Calculated properties

formula & symmetry & system & functional & remark & result & lab value \\
\hline
TlBeCrTe3 & P21/m & - & r²SCAN+rVV10 shifted to the HSE06 gap & - & theoretical blueshift of the absorption onset from the bandgap 0.34 eV; photon energy hν at the 10 per micron onset of direct absorption 1.53 eV; direct optical absorption coefficient α at λ = 589 nm 29 per μm; photovoltaic efficiency limit of a 0.5 μm film from direct optical transitions 20.6 % & - \\
rhombohedral iron vanadium fluoride FeVF$_6$ & R$\bar{3}$ & - & r²SCAN+U & - & effective mass of electrons 3.40 m_e & - \\
rhombohedral intermetallic Sn$_3$CuNi$_2$ & R$\bar{3}$c & - & WC & - & mean atomic volume 17.2 A^3/atom & - \\
monoclinic Al$_7$BN$_8$ & Cm & hole transport & HSE06 + spin-orbit coupling & - & maximum power factor per unit relaxation time (PF/τ) at room temperature 11 ×10¹⁰ W/(m K² s); maximum power factor per unit relaxation time (PF/τ) at 600 K 36 ×10¹⁰ W/(m K² s); maximum power factor per unit relaxation time (PF/τ) at 900 K 58 ×10¹⁰ W/(m K² s) & - \\
cubic intermetallic Pb$_4$Bi$_3$(611) & I$\bar{4}$3d & - & r²SCAN+rVV10 & - & surface energy 0.48 J/m² & - \\
amorphous Se$_{63}$Sb$_{23}$Ge$_9$In$_5$ & - & - & r²SCAN+rVV10 & a learned potential made the glass; this method failed its lab check; its conductivities tend to be low & thermal conductivity at 600 K from Allen-Feldman theory 0.160 W/mK & - \\
Rb2Mg(SeO4)2·6H2O & P21/c & - & r2SCAN & - & pressure derivative of the band gap 83.2 meV/GPa; theoretical change in band gap per unit volumetric strain -2.09 eV; theoretical dE_g^dir/d ln V -2.22 eV; incompressibility K 25.1 GPa & - \\
SrMgSn2Al & I-4m2 & - & r2SCAN & - & formation energy per atom -0.38 eV/atom & - \\
orthorhombic lead indium plutonium oxide PbIn$_2$PuO$_8$ & Cmmm & - & r2SCAN & - & Pu-site μ$_{spin}$ magnitude (incl. SOC) 1.94 Bohr magnetons & - \\
amorphous Al$_{18.18}$O$_{63.64}$Zr$_{18.18}$ & - & Ti replacing Zr, mean over sites & HSE06 & this method failed its lab check; a learned potential made the glass & acceptor level (0/-) above E$_v$ 3.57 eV; acceptor level (0/-) below E$_c$ 1.71 eV & - \\
orthorhombic strontium holmium sulfide SrHo$_2$S$_4$ & Pnma & at 300 K & r2SCAN & - & cubic-to-harmonic force ratio in percent at classical thermal displacements 18; four-phonon scattering as a percentage of all scattering of heat-carrying phonons 7; percentage of lattice thermal conductivity from wave-like tunnelling 7 & - \\
orthorhombic perovskite HfBaS$_3$ & - & hole transport & HSE06 + spin-orbit coupling & - & Seebeck coefficient (1e+18 cm⁻³ doping, 900 K) 787 μV/K; Seebeck coefficient (1e+19 cm⁻³ doping, 900 K) 588 μV/K; Seebeck coefficient (1e+20 cm⁻³ doping, 900 K) 392 μV/K; Seebeck coefficient (1e+21 cm⁻³ doping, 900 K) 208 μV/K & - \\
triclinic Na$_4$SiO$_4$ & P$\bar{1}$ & - & r2SCAN & - & optical permittivity ε$_{opt}$ 2.39; ionic dielectric constant 3.83; refractive index (RI) 1.55; birefringence 0.008; below-bandgap Fresnel reflectance 0.046; electronic polarizability 8.58 Å³ per formula unit & refractive index 1.53 (single listed value) \\
monoclinic C$_3$H$_7$N$_9$O & P2$_1$/c & - & HSE06 & - & theoretical direct band gap 4.19 eV; theoretical band gap including spin-orbit coupling 4.16 eV & - \\
Y6Fe2Bi & Immm & - & r2SCAN & - & Bi 6p electron count per atom (filled states) 3.8; E$_F$-referenced center of mass of the occupied Bi 6p partial DOS -3.15 eV & - \\
triclinic C$_{14}$H$_{32}$N$_2$O$_8$P$_2$ & P$\bar{1}$ & - & r²SCAN+rVV10 & - & effective mass of holes in a direction inclined at 19° to [1$\bar{1}$0] 12 m_e; m* of holes at 24° from the normal to (100) 20 m_e; m$_h$ at 18° to [001] 27 m_e & - \\